{"formula": "AuCuRb2C4", "sg": "P4/mmm, no. 123", "case": "superlattice, 2/2 stacking", "xc": "HSE06+BSE", "remark": "doubtful: differences from other cells or methods may come from unequal k-meshes, smearings or other settings", "binding energy of the first direct exciton [eV]": 1.036, "optical gap (lowest bright exciton) [eV]": 2.277, "threshold energy for strong absorption (10 per micrometer) [eV]": 2.091}
{"formula": "strontium metavanadate (SrV2O6)", "sg": "C2/m, no. 12", "case": "+2.4% biaxial strain parallel to (010)", "xc": "r2SCAN0", "calculated direct band gap [eV]": 5.346}
{"formula": "rhombohedral GeSb2Te4(0001)/tetragonal CaMoO4(001) junction", "xc": "r2SCAN+rVV10 with HSE06 band edges", "band offset VBM(GeSb2Te4) − VBM(CaMoO4) [eV]": 3.56}
{"formula": "V2Ru3Fe3", "sg": "R3m", "case": "Ti substituting for V (14-fold site), 1 in 8", "xc": "optPBE-vdW", "remark": "doubtful: it includes the strain energy of another functional's geometry", "substitution energy E_sub [eV]": -0.60}
{"formula": "CaSr2B2O6", "sg": "C2/m, no. 12", "xc": "DFT-r2SCAN", "average nearest-neighbor distance around Sr (CN = 13) [angstrom]": 2.837}
{"formula": "Pb2PoI2", "sg": "R-3m, no. 166", "xc": "r2SCAN with spin–orbit coupling", "spin splitting of the valence band [meV]": 0.00, "spin-splitting parameter α of the valence band [eV Å]": 0.00, "energy separation of the spin-split conduction bands [meV]": 0.00, "linear spin-splitting coefficient of the conduction band [eV Å]": 0.00}
{"formula": "CaRbSb", "sg": "P4/nmm, no. 129", "xc": "SCAN", "mean atomic volume [Å3/atom]": 40.7}
{"formula": "PtLa2BaO5", "sg": "P4/mbm, no. 127", "case": "Mg_La", "xc": "r2SCAN with HSE06 band edges", "remark": "further charges may be stable", "acceptor ionization energy (0/1-) [eV]": 0.57, "(0/1-) level's depth below the conduction band minimum [eV]": 3.10}
{"formula": "V5NbC3", "sg": "C2/m, no. 12", "xc": "r2SCAN+DMFT at 600 K with a fixed double counting, paramagnetic", "energy gap from paramagnetic DMFT [eV]": 0.0, "correlation-induced mass enhancement calculated with DMFT": 1.23, "γ_DMFT per f.u. [mJ/(mol K²)]": 16.0, "instantaneous local moment from dynamical mean-field theory [μ_B]": 1.81, "DMFT persistent local moment [μ_B]": 0.18}
{"formula": "Mn3ZnO10", "sg": "P1, no. 1", "xc": "r2SCAN+U+rVV10", "stiffness coefficient c11 [GPa]": 215, "stiffness coefficient c12 [GPa]": 50.4, "stiffness coefficient c22 [GPa]": 217, "stiffness coefficient c23 [GPa]": 6.3, "stiffness coefficient c33 [GPa]": 24.2}
{"formula": "MgSr4Ba4", "sg": "I4/m, no. 87", "xc": "DFT-r2SCAN", "remark": "metallic, and in good metals electrons carry most of the heat", "B/G": 2.00, "P-wave velocity V_P [km/s]": 2.41, "transverse acoustic velocity [km/s]": 1.32, "Debye-averaged speed of sound [km/s]": 1.47, "Θ_D [K]": 114, "minimum lattice contribution to the thermal conductivity [W/mK]": 0.19}
{"formula": "OsFr5O6", "sg": "C2/m, no. 12", "xc": "DFT-r2SCAN", "CBM effective mass [m_e]": 1.90}